Calculated properties

At the r2SCAN level, CdTcO$_{4}$Br [#12] shows a d$_{NN}$(Tc–O) of 1.71 Å, a d$_{NN}$(Cd–O) of 2.31 Å and a d$_{NN}$(Cd–Br) of 2.65 Å.

At the r2SCAN level, Pd$_{5}$Cu$_{3}$ [#69] shows a d$_{NN}$(Pd–Cu) of 2.66 Å, a minimum Pd–Pd interatomic distance of 2.66 Å and a minimum Cu–Cu interatomic distance of 2.69 Å.

At the r2SCAN level, CsBaCrH$_{6}$ [#156] shows a d$_{NN}$(Cr–H) of 1.74 Å, a d$_{NN}$(Ba–H) of 2.66 Å and a d$_{NN}$(Cs–H) of 2.96 Å.

According to r2SCAN, CoRh$_{2}$Pt [#123] has a d$_{NN}$(Co–Rh) of 2.67 Å and a d$_{NN}$(Rh–Pt) of 2.67 Å.

According to r2SCAN, La3Ga3Al [C2/m] has a minimum Ga–Ga interatomic distance of 2.62 Å, a d$_{NN}$(Ga–Al) of 2.64 Å and a d$_{NN}$(La–Ga) of 3.19 Å.

At the r²SCAN+rVV10 level, Na$_{4}$Sc$_{3}$VTe$_{8}$ [#166] shows a d$_{NN}$(V–Te) of 2.85 Å, a d$_{NN}$(Sc–Te) of 2.92 Å and a d$_{NN}$(Na–Te) of 3.16 Å.

According to r²SCAN+U, Li2Mn3SnO8 [Cmc21] has a d$_{NN}$(Li–O) of 1.82 Å, a d$_{NN}$(Mn–O) of 1.89 Å and a d$_{NN}$(Sn–O) of 2.03 Å.

At the r²SCAN+U level, Fr$_{2}$CoO$_{3}$ [#63] shows a d$_{NN}$(Co–O) of 1.75 Å and a d$_{NN}$(Fr–O) of 3.05 Å.

At the r²SCAN+U level, Sr3Ti5O12 [C2/c] shows a d$_{NN}$(Ti–O) of 1.82 Å and a d$_{NN}$(Sr–O) of 2.51 Å.

At the r2SCAN level, BaI$_{2}$·2H$_{2}$O [#15] shows a d$_{NN}$(O–H) of 0.98 Å, a d$_{NN}$(H–I) of 2.64 Å and a d$_{NN}$(Ba–O) of 2.85 Å.

According to r²SCAN+rVV10, KScGeTe$_{3}$ [#11] has a d$_{NN}$(Ge–Te) of 2.66 Å, a d$_{NN}$(Sc–Te) of 2.89 Å and a d$_{NN}$(K–Te) of 3.47 Å.

At the r2SCAN level, Hf$_{6}$CoSb$_{2}$ [#189] shows a d$_{NN}$(Hf–Co) of 2.56 Å and a d$_{NN}$(Hf–Sb) of 2.96 Å.